hexagonal Sc2Mn3Rh [P63/mmc] by DFT-r2SCAN => formation energy -0.39 eV per atom
orthorhombic HfCoAl4 [Pmma] by DFT-r2SCAN => electrons per atom (filled shells, Hf 5d) 3.2, band centre from the Fermi level (filled shells, Hf 5d) -2.59 eV, electrons per atom (filled shells, Co 3d) 8.1, band centre from the Fermi level (filled shells, Co 3d) -2.30 eV, electrons per atom (filled shells, Al 3p) 2.2, band centre from the Fermi level (filled shells, Al 3p) -4.26 eV
orthorhombic La2TiO5 [Pnma] by DFT-r2SCAN => highest polar longitudinal frequency 849 cm-1
monoclinic InBr3 [C2/m], absolute temperature 600 K by r²SCAN+rVV10 => frequency below which heat is carried in 100 nm grains (50%) 32 cm-1, frequency below which heat is carried in 100 nm grains (90%) 83 cm-1